With r2SCAN shifted to the HSE06 gap, we obtain for tetragonal LiBaNb2O6F (space group I-4m2) an onset of direct absorption at 1 per μm of 4.13 eV, a calculated onset above band gap of 0.80 eV, an onset of direct absorption at 10 per μm of 4.34 eV, a direct absorption at 589 nm of 0.00 per μm and an efficiency of an ideal solar cell 0.5 μm thick by direct absorption of 0.0 %.
Calculations on orthorhombic Cs3Pb2Br3Cl4 (space group Immm) with r2SCAN+rVV10 shifted to the HSE06 gap yield an onset of direct absorption at 1 per μm of 2.76 eV, a calculated onset above band gap of 0.00 eV, an onset of direct absorption at 10 per μm of 3.52 eV, a direct absorption at 589 nm of 0.00 per μm and an efficiency of an ideal solar cell 0.5 μm thick by direct absorption of 7.5 %.
With r2SCAN shifted to the HSE06 gap, we obtain for monoclinic Rb5SiO4(OH) (space group C2/m) an onset of direct absorption at 1 per μm of 5.24 eV, a calculated onset above band gap of 0.95 eV, an onset of direct absorption at 10 per μm of 6.23 eV, a direct absorption at 589 nm of 0.00 per μm and an efficiency of an ideal solar cell 0.5 μm thick by direct absorption of 0.0 %.
Calculations on Na2NiAlF7 weberite with r2SCAN+U shifted to the HSE06 gap yield an onset of direct absorption at 1 per μm of 6.72 eV, a calculated onset above band gap of 0.16 eV, an onset of direct absorption at 10 per μm of 7.83 eV, a direct absorption at 589 nm of 0.00 per μm and an efficiency of an ideal solar cell 0.5 μm thick by direct absorption of 0.0 %.